Computed values

tetragonal germanium dioxide, Ga_Ge–N_O complex by PBE0 → charge-state transition level (-1/-2) referenced to the VBM 3.30 eV
glassy AlN, Ta_Al center, site-averaged by hybrid DFT (HSE06) (remark: this method failed its lab check in oxides; a learned potential made the glass) → charge-state transition level (+2/0) referenced to the VBM 2.31 eV, charge-state transition level (+2/0) under the CBM 1.21 eV
high-temperature monoclinic bismuth phosphate, Sn_Bi center by hybrid DFT (HSE06) (remark: further charges may be stable) → charge-state transition level (+1/-1) referenced to the VBM 2.43 eV, charge-state transition level (+1/-1) under the CBM 2.86 eV
Hf3SnO8 in #3, Nb_Hf center, 1a (0, 0, 0) by DD-RSH-CAM → charge-state transition level (+1/0) referenced to the VBM 4.56 eV, charge-state transition level (+1/0) under the CBM 2.25 eV, charge-state transition level (0/-1) referenced to the VBM 5.46 eV, charge-state transition level (0/-1) under the CBM 1.34 eV
orthorhombic yttrium tungstate in #60, Va_O center, on the 8d position, fractional coordinates 0.24, 0.18, 0.48 by r2SCAN with HSE06 band edges → charge-state transition level (+2/0) referenced to the VBM 3.59 eV, charge-state transition level (+2/0) under the CBM 2.57 eV, charge-state transition level (0/-1) referenced to the VBM 5.88 eV, charge-state transition level (0/-1) under the CBM 0.28 eV
Cu2GaAlTe4 in #82, Ga_Cu center, 2a (0, 0, 0) by hybrid DFT (HSE06) (remark: further charges may be stable) → charge-state transition level (+2/0) referenced to the VBM 0.72 eV, charge-state transition level (+2/0) under the CBM 0.87 eV
NaSmSe2 in #166, Na_i center by DD-RSH-CAM (remark: 4f levels left out) → charge-state transition level (+1/0) referenced to the VBM 2.97 eV, charge-state transition level (+1/0) under the CBM 0.04 eV
zirconia (ZrO2) in #137, Co_i center by r2SCAN with HSE06 band edges (remark: further charges may be stable) → charge-state transition level (+3/+2) referenced to the VBM 2.58 eV, charge-state transition level (+3/+2) under the CBM 3.12 eV, charge-state transition level (+2/+1) referenced to the VBM 3.08 eV, charge-state transition level (+2/+1) under the CBM 2.62 eV
barium orthovanadate (Ba3V2O8) in #166, Pm_Ba center, Wyck. 6c, x/a = 0, y/b = 0, z/c = 0.21 by r2SCAN with HSE06 band edges (remark: 4f levels left out) → charge-state transition level (+1/0) referenced to the VBM 4.49 eV, charge-state transition level (+1/0) under the CBM 0.89 eV
SrO3 in #41, N_O center, 4a (0, 0, 0.47) by r2SCAN with HSE06 band edges → charge-state transition level (+1/0) referenced to the VBM 1.21 eV, charge-state transition level (+1/0) under the CBM 3.27 eV, charge-state transition level (0/-1) referenced to the VBM 3.06 eV, charge-state transition level (0/-1) under the CBM 1.43 eV
HZO (HfZrO4) in #7, Ga_Hf–Y_Zr complex, ordered mixed crystal by hybrid DFT (HSE06) (remark: the host may rearrange around Ga_Hf–Y_Zr(+2); the host may rearrange around Ga_Hf–Y_Zr(+1)) → charge-state transition level (+2/+1) referenced to the VBM 0.40 eV, charge-state transition level (+2/+1) under the CBM 5.19 eV
MgBeSn2P4 in #82, Sb_Sn center, on the 2b lattice site at 0, 0, 0.5 by hybrid DFT (HSE06) → charge-state transition level (+1/0) referenced to the VBM 1.66 eV, charge-state transition level (+1/0) under the CBM 0.21 eV
BaNdGaO4 in #19, Va_O center, 4a (0.24, 0.45, 0.3) by hybrid DFT (HSE06) (remark: further charges may be stable; 4f levels left out) → charge-state transition level (+2/0) referenced to the VBM 3.31 eV, charge-state transition level (+2/0) under the CBM 2.16 eV
titanium tetrafluoride (TiF4) in #62, Nb_Ti center, Wyck. 4c, x/a = 0.07, y/b = 0.25, z/c = 0.14 by r2SCAN+rVV10 with HSE06 band edges (remark: further charges may be stable) → charge-state transition level (+1/0) referenced to the VBM 5.22 eV
beta-silicon nitride, Al_Si–C_N complex by hybrid DFT (HSE06) → charge-state transition level (+1/0) referenced to the VBM 0.22 eV, charge-state transition level (+1/0) under the CBM 5.55 eV, charge-state transition level (0/-1) referenced to the VBM 1.95 eV, charge-state transition level (0/-1) under the CBM 3.83 eV, charge-state transition level (-1/-2) referenced to the VBM 2.98 eV, charge-state transition level (-1/-2) under the CBM 2.79 eV
magnesium oxide (MgO), Au_i center by hybrid DFT (HSE06) (remark: further charges may be stable) → charge-state transition level (+3/+2) referenced to the VBM 0.86 eV, charge-state transition level (+3/+2) under the CBM 5.69 eV, charge-state transition level (+2/+1) referenced to the VBM 0.90 eV, charge-state transition level (+2/+1) under the CBM 5.64 eV, charge-state transition level (+1/0) referenced to the VBM 5.20 eV, charge-state transition level (+1/0) under the CBM 1.34 eV